Simulation summary

[HSE06] TiCo4Pt (F-43m): calculated bandgap energy = 0.00 eV
[HSE06] wolframite-type InNbO4, +1.5% uniaxial strain along [010]: calculated bandgap energy = 4.80 eV
[ωB97X] CuAg2NbS3Te (Cm), Cm order with 67% unlike pairs: calculated bandgap energy = 6.50 eV
[PBEsol] K4H2ClBr (P2/m, no. 10), -3% biaxial strain in the (001) plane: calculated bandgap energy = 3.52 eV
[r2SCAN] BaO (F-43m): calculated bandgap energy = 2.66 eV [experimental value: BaO (Fm-3m): band gap 3.8 eV]
[r2SCAN] La2ScZr4S10 (C2/m, no. 12): calculated bandgap energy = 0.00 eV
[r2SCAN] Dy3Si2O6Cl5 (C2/m, no. 12) (remark: 4f levels left out): calculated bandgap energy = 5.26 eV
[HSE06] HgCrMo6Si14N28 (P-6, no. 174): calculated bandgap energy = 1.95 eV